| compound | symmetry | functional | result |
|---|---|---|---|
| monoclinic Ba(SCN)2 | C2/c | DFT (r2SCAN) | stiffness matrix element C11 36.1 GPa; stiffness matrix element C12 21.1 GPa; stiffness matrix element C13 10.7 GPa; stiffness matrix element C22 33.1 GPa; stiffness matrix element C23 13.3 GPa; stiffness matrix element C33 35.5 GPa |
| orthorhombic Ba3AlAs3 | Cmce | r²SCAN+rVV10 | stiffness matrix element C44 19.7 GPa; stiffness matrix element C55 13.1 GPa; stiffness matrix element C66 16.7 GPa |
| orthorhombic LaAg4Ga2 | Cmmm | DFT (r2SCAN) | stiffness matrix element C11 133 GPa; stiffness matrix element C12 78.0 GPa; stiffness matrix element C13 42.7 GPa; stiffness matrix element C22 115 GPa; stiffness matrix element C23 77.8 GPa; stiffness matrix element C33 131 GPa |
| monoclinic Sr2In3Ga | Cm | DFT (r2SCAN) | stiffness matrix element C11 77.3 GPa; stiffness matrix element C12 23.7 GPa; stiffness matrix element C13 17.8 GPa; stiffness matrix element C22 73.3 GPa; stiffness matrix element C23 28.6 GPa; stiffness matrix element C33 76.7 GPa |
| orthorhombic Y2Ni2Au | Cmmm | DFT (r2SCAN) | stiffness matrix element C11 137 GPa; stiffness matrix element C12 83.9 GPa; stiffness matrix element C13 79.7 GPa; stiffness matrix element C22 175 GPa; stiffness matrix element C23 70.0 GPa; stiffness matrix element C33 130 GPa |
| rhombohedral Mn2Co4GaGe | R-3m | DFT (r2SCAN) | stiffness matrix element C11 377 GPa; stiffness matrix element C12 131 GPa; stiffness matrix element C13 101 GPa; stiffness matrix element C33 408 GPa; stiffness matrix element C44 93.3 GPa; stiffness matrix element C14 -41.6 GPa |
| monoclinic Ir3Te4Se2 | C2/m | DFT (r2SCAN) | stiffness matrix element C11 228 GPa; stiffness matrix element C12 69.3 GPa; stiffness matrix element C13 68.9 GPa; stiffness matrix element C22 208 GPa; stiffness matrix element C23 64.6 GPa; stiffness matrix element C33 120 GPa |
| triclinic C14H14O3 | P-1 | r²SCAN+rVV10 | stiffness matrix element C45 -1.0 GPa; stiffness matrix element C46 -0.1 GPa; stiffness matrix element C56 0.5 GPa |
| ScMg3Ag4 | P4/mmm | DFT (r2SCAN) | stiffness matrix element C11 134 GPa; stiffness matrix element C12 24.8 GPa; stiffness matrix element C13 63.3 GPa; stiffness matrix element C33 95.5 GPa; stiffness matrix element C44 51.2 GPa; stiffness matrix element C66 17.1 GPa |
| monoclinic Y6Si2PSe3 | C2/m | DFT (r2SCAN) | stiffness matrix element C44 73.7 GPa; stiffness matrix element C55 46.2 GPa; stiffness matrix element C66 42.4 GPa; stiffness matrix element C15 14.3 GPa; stiffness matrix element C25 -7.1 GPa; stiffness matrix element C35 -5.9 GPa |
| α-Zn3(PO4)2 | C2/c | DFT (r2SCAN) | stiffness matrix element C44 36.6 GPa; stiffness matrix element C55 23.8 GPa; stiffness matrix element C66 25.6 GPa; stiffness matrix element C15 -1.4 GPa; stiffness matrix element C25 -4.0 GPa; stiffness matrix element C35 -2.2 GPa |
| Sc9ZrAl2 | P4/mmm | DFT (r2SCAN) | stiffness matrix element C11 88.7 GPa; stiffness matrix element C12 43.1 GPa; stiffness matrix element C13 54.5 GPa; stiffness matrix element C33 92.1 GPa; stiffness matrix element C44 55.5 GPa; stiffness matrix element C66 48.7 GPa |